Calculated properties

compound; space group; theory; remark; net magnetisation per formula unit [μB]
BaGd2O4; Pnma; r²SCAN; -; 0.00
La3Au2; C2/m; r²SCAN; -; 0.00
lithium platinum telluride (LiPtTe); No. 186; r²SCAN; -; 0.00
gallium silicide (Ga₄Si); No. 88; r²SCAN; -; 0.00
RbAgCrO4; P-3m1; r²SCAN+rVV10; -; 0.00
TiMo2In; Fm-3m; r²SCAN; -; 2.26
LiCo2O4; Fd-3m; r²SCAN; -; 1.00
vanadium niobium tantalum oxide (VNb₂TaO₈); No. 10; LDA; another spin order may be lower; 2.43
Ca₂CoNi₂ intermetallic; No. 12; r²SCAN; not the ground state; 0.00
KSc4Zr4Nb2C9F2; R3m; r²SCAN+rVV10; -; 0.00
Fe₅Ga intermetallic; No. 123; optPBE-vdW; another spin order may be lower; 11.49
Li2HgBeF6; C2; r²SCAN; -; 0.00
Fe13Ga9; C2/m; r²SCAN; -; 32.62
Ni₃Fe intermetallic; No. 12; WC; -; 4.44
TiVPb2S8; P-3m1; rVV10; another spin order may be lower; 1.05
magnesium molybdenum oxide (Mg₃MoO₆); No. 146; r²SCAN; -; 0.00
Ti₆TeS₁₄; No. 148; HSE06+D3; -; 0.00
cesium silver cadmium phosphide (CsAgCd₂P₂); No. 12; r²SCAN+rVV10; -; 0.00
Bi₂TeS₂; No. 160; rev-vdW-DF2; -; 0.00
sodium zirconium telluride (NaZr₂Te₄); No. 10; r²SCAN; -; 0.00
Al₇Y₈SbO₂₄; No. 2; r²SCAN0; -; 0.00
Sr₄LaIr intermetallic; No. 87; r²SCAN; -; 0.00
Au₂BeSiSe₄; No. 82; r²SCAN+rVV10; -; 0.00
NiV11O18; P1; r²SCAN+U; -; 19.00
MnPd₂Li intermetallic; No. 225; MS-B86bl; -; 4.63
La3CuS5; Pnma; r²SCAN; -; 0.00
nickel oxide (Ni₁₅O₁₆); No. 2; r²SCAN; -; 0.00
magnesium cadmium zinc telluride (MgCdZn₂Te₄); No. 82; r²SCAN; -; 0.00
lead thorium oxide (Pb₂Th₅O₁₂); No. 12; r²SCAN; -; 0.00
Hf₆CoAl₂ intermetallic; No. 189; r²SCAN; -; 0.00
rubidium barium neptunium oxide (RbBa₂NpO₅); No. 71; r²SCAN; -; 0.00
lithium palladium indium boride (LiPd₆In₂B); No. 225; r²SCAN; -; 0.00